First-principles data

Na2LiIrO4 in P2/m, #10 was studied in r2SCAN, where its sizes of spin moments (with spin-orbit coupling, Ir) equals 0.73 μB.

Within r2SCAN, LaIr2B2 in Fddd, #70 is found to have a bulk modulus of 197 GPa.

Ni5SiSe2 in I4/mmm, #139 was studied in SevenNet-0 (machine-learned potential) (remark: doubtful: it includes the strain energy of another functional's geometry), where its energy of formation equals -0.38 eV per atom.

Within r2SCAN, the (100) Sr4(CN2)N2 surface in Pnma, #62 (Sr termination above N, N and Sr, from the bulk band edges) (remark: The ionisation energy lies outside the usual range, so it may be wrong) is found to have a surface electron affinity of 0.14 eV.